Computed values

[r2SCAN meta-GGA] Sr2PtZn3Ga4 in C222, Al substitutional on Zn (5-fold site), 1 in 9: a-axis length = 6.133 Å, lattice constant b = 6.172 Å, c lattice constant = 10.65 Å, doped-site bond distance d_avg, averaged over the 5 nearest neighbours = 2.624 Å, ΔV/V (per-atom volumes) = 0.596 %
[r²SCAN+rVV10] glassy Hf0.37La0.31Al0.25Si0.07O1.72 (remark: a learned potential made the glass; this method failed its lab check; its conductivities tend to be low): Allen-Feldman thermal conductivity at 100 K = 0.370 W/(m·K), Allen-Feldman thermal conductivity at 150 K = 0.509 W/(m·K), Allen-Feldman thermal conductivity at 200 K = 0.612 W/(m·K), Allen-Feldman thermal conductivity at 250 K = 0.686 W/(m·K), Allen-Feldman thermal conductivity at 400 K = 0.805 W/(m·K), Allen-Feldman thermal conductivity at 500 K = 0.841 W/(m·K)